{"formula": "defect chalcopyrite CdIn2Te4", "xc": "r²SCAN with spin–orbit coupling", "thermopower S (undoped, a direction, 600 K) [uV/K]": -602, "thermopower S (undoped, a direction, 900 K) [uV/K]": -386, "intrinsic Seebeck coefficient along the c axis at 600 K [uV/K]": -473, "intrinsic Seebeck coefficient along the c axis at 900 K [uV/K]": -198}
{"formula": "hexagonal WO3", "sg": "P6/mmm", "xc": "r²SCAN with spin–orbit coupling", "remark": "The undoped crystal's own electrons and holes change the coefficient by 10 μV/K or more up to 10¹⁸ per cm³ at 600 K and up to 10¹⁹ at 900 K, and the second set's often at heavier doping and lower temperature too. Those values, of which some even have their sign reversed, hang on the gap, and on giving electrons and holes the same relaxation time. r2SCAN usually makes a gap too narrow. HSE06 gives these bands a gap of 1.68 eV", "undoped Seebeck coefficient at 600 K [uV/K]": -598, "undoped Seebeck coefficient at 900 K [uV/K]": -414}
{"formula": "tetragonal BeCdSi2P4", "sg": "I-4", "xc": "r²SCAN with spin–orbit coupling", "undoped Seebeck coefficient at 900 K [uV/K]": -127}
{"formula": "cubic Cu2MoO4", "sg": "Fd-3m", "xc": "r²SCAN with spin–orbit coupling", "remark": "The undoped crystal's own electrons and holes change the coefficient by 10 μV/K or more up to 10¹⁸ per cm³ at 600 K and up to 10²⁰ at 900 K, and the second set's often at heavier doping and lower temperature too. Those values, of which some even have their sign reversed, hang on the gap, and on giving electrons and holes the same relaxation time. r2SCAN usually makes a gap too narrow. HSE06 gives these bands a gap of 1.94 eV", "undoped Seebeck coefficient at 600 K [uV/K]": -458, "undoped Seebeck coefficient at 900 K [uV/K]": -351}
{"formula": "monoclinic Ba4Te2SeS", "sg": "P2/m", "xc": "r²SCAN with spin–orbit coupling", "undoped Seebeck coefficient at 900 K [uV/K]": -525}
{"formula": "tetragonal Pt5GaP", "sg": "P4/mmm", "xc": "HSE06 with spin–orbit coupling", "thermopower S (undoped, a direction, 300 K) [uV/K]": 4, "thermopower S (undoped, a direction, 600 K) [uV/K]": 7, "thermopower S (undoped, a direction, 900 K) [uV/K]": 9, "intrinsic Seebeck coefficient along the c axis at 300 K [uV/K]": -2, "intrinsic Seebeck coefficient along the c axis at 600 K [uV/K]": -4, "intrinsic Seebeck coefficient along the c axis at 900 K [uV/K]": -8}
{"formula": "tetragonal Ag2CdSiSe4", "sg": "I-42m", "xc": "HSE06 with spin–orbit coupling", "undoped Seebeck coefficient at 900 K [uV/K]": -560}
{"formula": "Hf2Ni2GaSb", "sg": "I-42d", "xc": "r²SCAN with spin–orbit coupling", "remark": "The undoped crystal's own electrons and holes change the coefficient by 10 μV/K or more up to 10¹⁹ per cm³ at 600 K and up to 10²⁰ at 900 K, and the second set's often at heavier doping and lower temperature too. Those values, of which some even have their sign reversed, hang on the gap, and on giving electrons and holes the same relaxation time. HSE06 gives these bands a gap of 0.50 eV", "undoped Seebeck coefficient at 300 K [uV/K]": -239, "undoped Seebeck coefficient at 600 K [uV/K]": -148, "undoped Seebeck coefficient at 900 K [uV/K]": -142}